DFT results

At the r²SCAN+rVV10 level, hexagonal Ti2AlC (0001)/cubic PbS (111) (remark: this method failed a lab check: work of separation) shows a work per unit area to separate the interface into two free surfaces of 3.67 J m-2.
At the r²SCAN+rVV10 with HSE06 band edges level, half-Heusler LiAlSi (110) on top of rhombohedral Ba2NF (10-14) shows a valence band offset of LiAlSi with respect to Ba2NF of 1.64 eV and a conduction band offset of LiAlSi with respect to Ba2NF of 0.266 eV.